Computed values

Crystal & Space group & Method & Result & observed \\
\hline
ZrTaO4 & P21/c & r²SCAN & distance to the convex hull 117 meV/atom; cohesion energy 7.37 eV/atom; electronic DOS g(E$_{F}$) 0.49 per eV per atom; bare Sommerfeld coefficient 6.90 mJ/(mol K²); density 7.54 g/cm3; formation energy per atom including spin-orbit coupling -3.199 eV/atom & - \\
Mg$_{3}$Co$_{4}$Si$_{4}$ & I$\bar{4}$3m, cubic & r²SCAN & distance to the convex hull 60 meV/atom; cohesion energy 4.17 eV/atom; electronic DOS g(E$_{F}$) 0.41 per eV per atom; bare Sommerfeld coefficient 10.7 mJ/(mol K²); density 4.36 g/cm3 & - \\
Ti$_{2}$Pt$_{3}$Cu$_{3}$ & R32, rhombohedral & r²SCAN & distance to the convex hull 67 meV/atom; cohesion energy 5.36 eV/atom; electronic DOS g(E$_{F}$) 0.37 per eV per atom; bare Sommerfeld coefficient 7.04 mJ/(mol K²); density 12.66 g/cm3; formation energy per atom including spin-orbit coupling -0.588 eV/atom & - \\
Cu3Ga7Se12 & Cm & r²SCAN & distance to the convex hull 32 meV/atom; cohesion energy 3.41 eV/atom; electronic DOS g(E$_{F}$) 0.018 per eV per atom; bare Sommerfeld coefficient 0.9 mJ/(mol K²); density 5.23 g/cm3 & - \\
HfZn$_{2}$Sn & P4/mmm, tetragonal & r²SCAN & distance to the convex hull 13 meV/atom; cohesion energy 3.36 eV/atom; electronic DOS g(E$_{F}$) 0.30 per eV per atom; bare Sommerfeld coefficient 2.88 mJ/(mol K²); density 9.99 g/cm3; formation energy per atom including spin-orbit coupling -0.222 eV/atom & - \\
Ca$_{3}$Pt$_{4}$Si$_{4}$ & Immm, orthorhombic & r²SCAN & distance to the convex hull 18 meV/atom; cohesion energy 5.36 eV/atom; electronic DOS g(E$_{F}$) 0.38 per eV per atom; bare Sommerfeld coefficient 9.8 mJ/(mol K²); density 7.97 g/cm3; formation energy per atom including spin-orbit coupling -1.009 eV/atom & - \\
PuSe2 & P4/nmm & r²SCAN & distance to the convex hull 13 meV/atom; cohesion energy 4.41 eV/atom; electronic DOS g(E$_{F}$) 0.62 per eV per atom; bare Sommerfeld coefficient 4.38 mJ/(mol K²); density 9.30 g/cm3; formation energy per atom including spin-orbit coupling -1.616 eV/atom & - \\
Ca$_{2}$In & Pnma, orthorhombic & r²SCAN & distance to the convex hull 0.0 meV/atom; cohesion energy 2.66 eV/atom; electronic DOS g(E$_{F}$) 0.65 per eV per atom; bare Sommerfeld coefficient 4.62 mJ/(mol K²); density 3.36 g/cm3 & - \\
Fe$_{4}$Al$_{3}$Ge & P4/mmm, tetragonal & r²SCAN & distance to the convex hull 127 meV/atom; cohesion energy 4.24 eV/atom; electronic DOS g(E$_{F}$) 0.63 per eV per atom; bare Sommerfeld coefficient 11.92 mJ/(mol K²); density 6.35 g/cm3 & - \\
YbPdAs & P-62m & r²SCAN & distance to the convex hull 0.0 meV/atom; cohesion energy 4.15 eV/atom; electronic DOS g(E$_{F}$) 1.82 per eV per atom; bare Sommerfeld coefficient 12.90 mJ/(mol K²); density 10.31 g/cm3; formation energy per atom including spin-orbit coupling -1.177 eV/atom & - \\
Mg$_{11}$Ni$_{4}$In$_{9}$ & Cmmm, orthorhombic & r²SCAN & distance to the convex hull 40 meV/atom; cohesion energy 2.59 eV/atom; electronic DOS g(E$_{F}$) 0.39 per eV per atom; bare Sommerfeld coefficient 22.1 mJ/(mol K²); density 5.31 g/cm3 & - \\
Ta$_{4}$AlGe & P4/mcc, tetragonal & r²SCAN & distance to the convex hull 69 meV/atom; cohesion energy 6.84 eV/atom; electronic DOS g(E$_{F}$) 0.51 per eV per atom; bare Sommerfeld coefficient 7.26 mJ/(mol K²); density 13.49 g/cm3; formation energy per atom including spin-orbit coupling -0.303 eV/atom & - \\
CaAu$_{2}$Ge$_{2}$ & I4/mmm, tetragonal & r²SCAN & distance to the convex hull 40 meV/atom; cohesion energy 3.79 eV/atom; electronic DOS g(E$_{F}$) 0.28 per eV per atom; bare Sommerfeld coefficient 3.25 mJ/(mol K²); density 9.41 g/cm3; formation energy per atom including spin-orbit coupling -0.466 eV/atom & density 9.58 g/cm³ (ThCr2Si2 type, X-ray density, X-ray diffraction) \\
Ba4Au9In13 & P-6m2 & r²SCAN & distance to the convex hull 0.0 meV/atom; cohesion energy 3.28 eV/atom; electronic DOS g(E$_{F}$) 0.41 per eV per atom; bare Sommerfeld coefficient 25.0 mJ/(mol K²); density 9.67 g/cm3; formation energy per atom including spin-orbit coupling -0.594 eV/atom & - \\
Ba2Rh2Sn3 & C2/m & r²SCAN & distance to the convex hull 89 meV/atom; cohesion energy 4.16 eV/atom; electronic DOS g(E$_{F}$) 0.43 per eV per atom; bare Sommerfeld coefficient 7.07 mJ/(mol K²); density 7.46 g/cm3; formation energy per atom including spin-orbit coupling -0.625 eV/atom & - \\
La$_{2}$MnRh$_{3}$P$_{4}$ & P$\bar{4}$m2, tetragonal & r²SCAN & distance to the convex hull 18 meV/atom; cohesion energy 5.29 eV/atom; electronic DOS g(E$_{F}$) 0.36 per eV per atom; bare Sommerfeld coefficient 8.5 mJ/(mol K²); density 7.36 g/cm3 & - \\
Ti2InB2 & Cmmm & r²SCAN & distance to the convex hull 102 meV/atom; cohesion energy 5.53 eV/atom; electronic DOS g(E$_{F}$) 0.39 per eV per atom; bare Sommerfeld coefficient 4.60 mJ/(mol K²); density 6.10 g/cm3 & - \\
Pd6Au5Sb & Immm & r²SCAN & distance to the convex hull 0.0 meV/atom; cohesion energy 3.90 eV/atom; electronic DOS g(E$_{F}$) 0.27 per eV per atom; bare Sommerfeld coefficient 7.7 mJ/(mol K²); density 14.64 g/cm3; formation energy per atom including spin-orbit coupling -0.216 eV/atom & - \\
Ba$_{2}$EuCu$_{3}$O$_{7}$ & Pmmm, orthorhombic & r²SCAN & distance to the convex hull 1 meV/atom; cohesion energy 4.84 eV/atom; electronic DOS g(E$_{F}$) 0.23 per eV per atom; bare Sommerfeld coefficient 6.9 mJ/(mol K²); density 6.95 g/cm3 & - \\
WTcIr$_{2}$ & Cmcm, orthorhombic & r²SCAN & distance to the convex hull 0.0 meV/atom; cohesion energy 7.50 eV/atom; electronic DOS g(E$_{F}$) 0.49 per eV per atom; bare Sommerfeld coefficient 4.64 mJ/(mol K²); density 19.14 g/cm3; formation energy per atom including spin-orbit coupling -0.373 eV/atom & - \\
Sr2Ag6Ga3 & R-3c & r²SCAN & distance to the convex hull 15 meV/atom; cohesion energy 2.95 eV/atom; electronic DOS g(E$_{F}$) 0.27 per eV per atom; bare Sommerfeld coefficient 6.9 mJ/(mol K²); density 7.40 g/cm3 & - \\
Na$_{2}$SrSn$_{4}$ & C2/c, monoclinic & r²SCAN & distance to the convex hull 16 meV/atom; cohesion energy 2.83 eV/atom; electronic DOS g(E$_{F}$) 0.08 per eV per atom; bare Sommerfeld coefficient 1.33 mJ/(mol K²); density 4.76 g/cm3; formation energy per atom including spin-orbit coupling -0.408 eV/atom & - \\
Fe$_{4}$NiGa$_{2}$ & R$\bar{3}$m, rhombohedral & r²SCAN & distance to the convex hull 43 meV/atom; cohesion energy 4.29 eV/atom; electronic DOS g(E$_{F}$) 0.41 per eV per atom; bare Sommerfeld coefficient 6.79 mJ/(mol K²); density 8.29 g/cm3 & - \\
YHgTc$_{2}$O$_{8}$ & P$\bar{3}$m1, trigonal & r2SCAN+rVV10 & distance to the convex hull 125 meV/atom; cohesion energy 5.25 eV/atom; electronic DOS g(E$_{F}$) 0.38 per eV per atom; bare Sommerfeld coefficient 10.7 mJ/(mol K²); density 4.31 g/cm3; formation energy per atom including spin-orbit coupling -1.807 eV/atom & - \\